Simulation summary

compound  symmetry  theory  result
KPmF4  P4/mmm, No. 123  r2SCAN  conventional cell volume 96.60 Å³; number of atoms in the cell 6; volume per atom 16.10 Å³
Pb2UCoO6  Fm-3m, No. 225  PBEsol+U  conventional cell volume 545.1 Å³; number of formula units Z 4; volume per atom 13.63 Å³
rutile vanadium dioxide  -  PBEsol  volume of the unit cell 58.40 Å³; number of formula units Z 2
In4O4SeTe  C2/m, No. 12  PBE  unit-cell volume (20 atoms) 394.2 Å³; volume per atom 19.71 Å³
SrSn3O4  P-62c, No. 190  HSE06  unit-cell volume (16 atoms) 291.7 Å³
In4AsSb3  Fmm2, No. 42  r2SCAN  conventional cell volume 1072 Å³; number of formula units Z 4
TaIrCoCu  F-43m, No. 216  r2SCAN  volume of the conventional unit cell 216.8 Å³; number of formula units Z 4; volume per atom 13.55 Å³
NaLaReH7  P-42_1m, No. 113  PBEsol  unit cell volume 223.4 Å³; number of atoms in the cell 20
Zn2SeTe  Pmmm, No. 47  PBE  cell volume V (4 atoms) 86.49 Å³
Mn4Ru2Co9Si5  R-3m, No. 166  PBE  cell volume V (hexagonal axes, Z = 3) 688.8 Å³
InAlNSb  P3m1  PBEsol  unit-cell volume (4 atoms) 85.46 Å³; volume per atom 21.36 Å³
Fr2SnBi2  Ibam, No. 72  r2SCAN+rVV10  unit cell volume (20 atoms) 1008 Å³